Computed values

| compound | symmetry | functional | result |
|---|---|---|---|
| MgSbAs | Pna21 | r2SCAN | cell volume 372.1 Å³; number of atoms in the cell 12 |
| S8 V5 | P2/m, #10 | r2SCAN | unit cell volume (13 atoms) 241.5 Å³; volume per atom 18.58 Å³ |
| Ge1 Mo1 Ti1 | Pnma, #62 | r2SCAN | unit cell volume (Z = 4) 189.2 Å³ |
| Ag1 Cu3 O2 P1 | P3m1, #156 | r²SCAN+rVV10 | unit cell volume (14 atoms) 172.9 Å³ |
| LiCaVO4 | Cmcm | r2SCAN | unit-cell volume (28 atoms) 356.7 Å³ |
| Au1 Cs1 S1 | Cmcm, #63 | HSE06 | unit cell volume (Z = 4) 424.0 Å³ |
| NiPd5Si3 | Amm2 | HSEsol | unit cell volume 238.2 Å³; number of formula units Z 2; volume per atom 13.23 Å³ |
| Br6 K2 Te1 | P2_1/c, #14 | PBE | volume of the unit cell 675.9 Å³; number of atoms in the cell 18 |
| Ca1 Hf1 Na1 Nb1 O6 | F-43m, #216 | r2SCAN | unit cell volume (40 atoms) 516.2 Å³; volume per atom 12.90 Å³ |
| K2Na2TlHg2VS8 | P222 | r²SCAN+rVV10 | unit cell volume 414.4 Å³; number of atoms in the cell 16; volume per atom 25.90 Å³ |
| In2Ga2Al2AsSb5 | P1 | HSE06 | unit-cell volume 357.6 Å³; number of formula units Z 1 |
| I4 In1 Rb3 | Cmmm, #65 | PBEsol | conventional cell volume (16 atoms) 739.7 Å³ |
| Ba16Co15VO48 | P-1 | r²SCAN+U | unit cell volume (Z = 1) 1066 Å³ |
| Ba1 F6 Pb1 | R-3m, #166 | HSE06 | conventional cell volume (hexagonal axes, 24 atoms) 387.0 Å³; volume per atom 16.13 Å³ |
| Be2SiGeAs4 | I-4 | r2SCAN | unit-cell volume 310.8 Å³; number of formula units Z 2; volume per atom 19.42 Å³ |
| B2 Ir5 Mg2 Ni1 | P4/mbm, #127 | PET-OMat-S (machine-learned potential) | volume of the conventional unit cell 257.3 Å³; number of atoms in the cell 20; volume per atom 12.87 Å³ |
| Li1 Na1 Se4 Sn1 Zn1 | Pc, #7 | PBEsol | unit-cell volume (Z = 2) 426.3 Å³ |
| Bi1 Ga1 O4 | Cmmm, #65 | SCAN | conventional cell volume (Z = 2) 142.5 Å³ |
| Mg1 Pt1 Zn1 | P-62m, #189 | r2SCAN | conventional cell volume 149.3 Å³; number of formula units Z 3 |
| Hg1 Pb4 S2 Se3 | R3m, #160 | AM05 | conventional cell volume (hexagonal axes) 1062 Å³; number of formula units Z 3; volume per atom 35.40 Å³ |
| Na4CuP2 | R-3m | MACE-MPA-0 (machine-learned potential) | cell volume (hexagonal axes) 531.0 Å³; number of atoms in the cell 21; volume per atom 25.29 Å³ |
| farringtonite Mg3(PO4)2 | P21/c | MACE-MPA-0 (a learned potential that was trained on PBE), at its own relaxed structure and not DFT's | unit-cell volume (Z = 2) 329.9 Å³ |
| As3 Os1 P1 Si4 | P1, #1 | r2SCAN | cell volume (9 atoms) 164.9 Å³ |
| WMo3O8 | R-3 | MACE-MPA-0 (machine-learned potential) | cell volume (hexagonal axes) 414.2 Å³; number of formula units Z 3 |